Calculated properties

crystal  symmetry  theory  result
NiFe  Pmma  r2SCAN  unit cell volume 45.04 Å³; number of atoms in the cell 4
CdSrC2N4  P2/m  PET-OMAD-S (machine-learned potential)  unit cell volume (Z = 1) 117.9 Å³
AgPtTa3W3  Pmmm  r2SCAN  unit cell volume (Z = 1) 132.8 Å³; volume per atom 16.60 Å³
MnCu2I4  P-42m  r2SCAN+U+rVV10  unit cell volume (7 atoms) 219.9 Å³
YGeB  I41md  r2SCAN  unit cell volume (12 atoms) 189.2 Å³
fluorapatite (Ca5P3O12F)  -  PBE+D3  unit cell volume (42 atoms) 524.6 Å³
FeMn  Pm-3m  r2SCAN  unit cell volume 25.32 Å³; number of formula units Z 1
Co2PBr  P-6m2  PBEsol  unit cell volume (4 atoms) 55.66 Å³